1. pyroxene SrCoGe2O6, temp. 300 K: r2SCAN+U median free path ℓ of the phonons that carry heat 35 nm, median group velocity of heat-carrying phonons 2.8 km/s, median heat-carrier lifetime 11 ps
2. Cd2SnSTeSe (Cmcm): r²SCAN calculated band gap 0.00 eV
3. NaInNpBr6 (No. 163): r2SCAN+rVV10 effective mass of electrons in the (001) plane 13 m₀, effective electron mass in the c direction 15 m₀
4. orthorhombic-I HfO2, Hf vacancy defect, under the most favorable growth conditions for the defect: r2SCAN with HSE06 band edges ΔE_f(q = -3) with the Fermi energy at the VBM 12.20 eV, ΔE_f(q = -4) with the Fermi energy at the VBM 14.30 eV
5. CSe2 (Pbcn): M06-2X (remark: doubtful: differences from other cells or methods may come from unequal k-meshes, smearings or other settings) calculated band gap 5.09 eV
6. ZrV3C4 (No. 221): PET-OMAD-S (machine-learned potential) softest optical mode frequency at q = 0 (negative if unstable) 161.9 1/cm
7. Mg5HfIr6 (No. 65): r²SCAN occupation n_5d per Hf atom 3.1, mean energy of the filled hafnium 5d states measured from the Fermi level -3.13 eV, occupation n_5d per Ir atom 8.4, mean energy of the filled iridium 5d states measured from the Fermi level -2.23 eV
8. Sc2HfN3 (P-3m1): Eliashberg theory (on r2SCAN's linear response, with PBEsol's spin-orbit correction) electron–phonon coupling constant times mean square phonon energy (r2SCAN, including any spin–orbit correction) 861 meV², ω_log 40.7 meV
9. Rh on a c-BN (001) substrate: r²SCAN interfacial energy γ 4.23 J/m2
10. Mg2NiO3 (C2/m), at 300 K: r2SCAN+U median free path ℓ of the phonons that carry heat 87 nm, median group velocity of heat-carrying phonons 5.0 km/s, median heat-carrier lifetime 16 ps
11. Sn(PO4)(OH) (No. 2): r²SCAN E_form -1.97 eV/atom
12. Fe8Co2Si (No. 12): r²SCAN E_form -0.12 eV/atom
13. MgPbBr4 (P2/m), sheet, 1 layer: MACE-MPA-0+D3(BJ) (machine-learned potential) energy of cleavage 0.17 J/m2
14. LaRuPtGe2 (No. 129): r²SCAN hyperbolic bandwidth 0.00 eV, average interband contribution to Im(ε) in the 800–2500 nm range 34
15. C12H32N2O20P4Sn6 (P-1): r2SCAN + spin-orbit coupling energy separation of the spin-split valence bands 0.00 meV, valence-band spin-splitting constant 0.00 eV Å, spin splitting Δ_CB 0.00 meV, SOC-induced spin-splitting parameter α (conduction band) 0.00 eV Å
16. C17H14CoN2O4 (No. 2): r2SCAN+rVV10 modulus of rigidity 6.7 GPa, modulus of elasticity in tension 18.0 GPa, transverse contraction ratio 0.35, mass density 1.79 g/cm3, inverse volume compressibility 19.0 GPa, universal anisotropy 4.6
17. ordered Hg0.25Zn0.75Se (No. 215): LDA E_form -0.53 eV/atom
18. Na5AgP2 (No. 194): r²SCAN electron density-of-states effective mass 1.0 m₀, effective density of states for electrons at T = 300 K 2.6e+19 cm^-3, splitting between the lowest and second-lowest conduction bands 0.27 eV, m_h 1.9 m₀, density-of-states mass m_d* for holes 3.3 m₀, effective density of states in the valence band at 300 K 1.5e+20 cm^-3
19. La2MnIr3Si4 (No. 115): r²SCAN principal component of the electric field gradient at the lanthanum site 5.85 ×10²¹ V/m², EFG asymmetry parameter η at the La site 0.10, absolute value of eQV_zz/h at the lanthanum nucleus 29.1 MHz, highest ν_NQR(La) 6.23 MHz
20. SrCuInS3 (No. 11), substitutional F impurity at the S site, Wyck. 2e, frac. coords [0.56, 0.25, 0.84]: r2SCAN with HSE06 band edges transition level ε(1-/3-) measured from the VBM 1.65 eV, transition level ε(1-/3-) measured down from the CBM 0.01 eV
21. CaAu (Cmcm), (010) surface, ending in Ca over Au: r²SCAN directionally averaged tensile surface stress 0.6 N/m
22. Pd2Cu5Au5 (No. 12): r²SCAN plasma frequency ω_p 6.32 eV, Fermi-surface rms average of v_F 9.19 ×10⁵ m/s, ρ_0λ product 11.8 ×10⁻¹⁶ Ω m², minimum unscreened plasma frequency 5.55 eV, Drude plasma energy (maximum over directions) 6.94 eV, resistivity–mean free path product along the best axis 9.92 ×10⁻¹⁶ Ω m²
23. ZnN2H4Te (No. 4): r²SCAN (remark: signs depend on the cell's orientation) NLO coefficient d16 -6.95 pm/V, NLO coefficient d22 5.99 pm/V, NLO coefficient d23 -1.19 pm/V, NLO coefficient d14 -0.25 pm/V
24. LiIn2VCl5 (No. 36): r2SCAN+U+rVV10 electron effective mass m_e* along the a direction 0.24 m₀, effective electron mass in the c direction 0.91 m₀